At the Meep, on r²SCAN with the gap of HSE06 level, Ca3MgTeSeBr4 [R3m] shows a wire-grid polarizer extinction ratio at 193 nm of 37.3 dB and a transmission of the wire grid at 193 nm of 26 %. According to Meep, on r²SCAN with the gap of G₀W₀@r²SCAN, rhombohedral AlCaH₂₄Ir₂ReY₄ [R3m, No. 160] (gap: G0W0, wavelength: 193, period: 100, width: 30, height: 150) has a wire-grid polarizer extinction ratio at 193 nm of 36.4 dB and a transmission of the wire grid at 193 nm of 23 %. At the Meep, on r²SCAN+rVV10 level, Th4OsBi3 [P2/c] shows a wire-grid polarizer extinction ratio at 193 nm of 16.4 dB and a transmission of the wire grid at 193 nm of 33 %. At the Meep, on r²SCAN level, rhombohedral Co₄Fe₃Si [R3̄m, No. 166] shows a wire-grid polarizer extinction ratio at 193 nm of 22.3 dB and a transmission of the wire grid at 193 nm of 28 %.